Simulation summary

At the r²SCAN+rVV10 level, CdGa6As4Se4 (P-42m) shows a unit-cell volume of 359.1 Å³ and a number of atoms in the cell of 15.

According to DFT-PBE, Mo3WSi8 (Immm) has a cell volume of 326.5 Å³ and a number of formula units Z of 2.

According to DFT (LDA), PbCd6S7 (R3m) has a unit-cell volume (hexagonal axes) of 1045 Å³, a number of formula units Z of 3 and a volume per atom of 24.87 Å³.

According to DFT-PBEsol, VMo4 (R-3m) has a cell volume (hexagonal axes) of 222.4 Å³ and a number of atoms in the cell of 15.